Computed values

| crystal | space group | system | theory | remark | result |
|---|---|---|---|---|---|
| Pd3Rb2S4 | Fddd | - | r2SCAN meta-GGA | - | elastic constant (C44) 8.5 GPa; elastic constant (C55) 8.0 GPa; elastic constant (C66) 13.1 GPa |
| Hf4CuInC2 | P-6m2 | - | r2SCAN meta-GGA | - | mean Bader basin volume (Hf) 13.8 Å³; mean Bader basin volume (Cu) 21.0 Å³; mean Bader basin volume (In) 27.3 Å³; mean Bader basin volume (C) 14.0 Å³ |
| Al(111)/Ta3N5(110) interface | - | - | r²SCAN+rVV10 | this method failed its lab check | work of separation 1.41 J/m²; work of adhesion (at most twice the metal's surface energy) 1.41 J/m²; contact angle 68 degrees |
| HfTlNa2CsO4 | Ima2 | - | r²SCAN+rVV10 | with most of the surface rearranged | mean surface energy of the equilibrium shape 0.43 J/m²; flatness of the equilibrium shape 1.17 |
| Zn3AgPd | P21/m | - | r2SCAN meta-GGA | - | plasma frequency 7.44 eV; rms Fermi velocity 11.2 ×10⁵ m/s; resistivity times mean free path 10.2 ×10⁻¹⁶ Ω m²; lowest plasma frequency 5.54 eV; highest plasma frequency 8.41 eV; resistivity times mean free path along best axis 8.06 ×10⁻¹⁶ Ω m² |
| Mn2Sr3O8(0001) surface | R-3m | Sr termination above 3 O | r²SCAN+U | - | mean surface energy 0.68 J/m²; filled surface states above valence top 0.17 eV; mean tensile surface stress averaged over directions 0.1 N/m |
| PtSrGeO6 | P-31c | - | r²SCAN+SOC | - | orbital moments (spins along c, Pt) 0.088 μB; orbital moments (spins along c, O) 0.013 μB; orbital moments (spins along [1 −1 0], Pt) 0.141 μB; orbital moments (spins along [1 −1 0], O) 0.015 μB |
| GaSrO2Cl | C2/m | - | r2SCAN meta-GGA | - | electron mass (at 2° from the normal to the ab plane) 0.52 m_e; electron mass (across that direction) 0.39 m_e |
| Ru2Ni7La3 | R-3m | - | r2SCAN meta-GGA | - | bulk modulus 131 GPa |
| SnPd3Mg | C2/c | - | r²SCAN, from the Fermi surface | - | mean plasma frequency 6.13 eV |
| Ga3InAg4Ba2 | P-4m2 | - | r2SCAN meta-GGA | - | elastic constant (C11) 85.2 GPa; elastic constant (C13) 51.1 GPa; elastic constant (C33) 60.1 GPa; elastic constant (C44) 17.5 GPa; elastic constant (C66) 6.9 GPa |
| Al8Sc3Y | P3m1 | - | r2SCAN meta-GGA | metallic, and in good metals electrons carry most of the heat | electronic thermal conductivity by Wiedemann Franz at 300 K 37 W/(m K); bulk over shear modulus 1.30; longitudinal sound speed 7.53 km/s; transverse sound speed 4.64 km/s; mean sound speed 5.12 km/s; Debye temperature 576 K; minimum lattice thermal conductivity 1.3 W/(m K) |
| Pt3Tc | I4/mmm | - | r2SCAN meta-GGA | - | energy of formation -0.12 eV/atom |
| BaMg2AuGe | I4mm | - | r2SCAN meta-GGA | - | permittivity at 633 nm (ε1) 3.4; permittivity at 633 nm (ε2) 27 |
| AlGaAs2(110)/Pd2Si interface | - | - | r²SCAN with HSE06 band edges | this method failed a lab check: a barrier's change between two contacts on one III–V crystal; this method failed a lab check: a barrier's change between two nitrides or other such compounds on Si or Ge | electron barrier 1.00 eV; hole barrier 0.737 eV |
| WTaC2 | R-3m | - | r2SCAN meta-GGA | - | shear modulus 216 GPa; Young's modulus 540 GPa |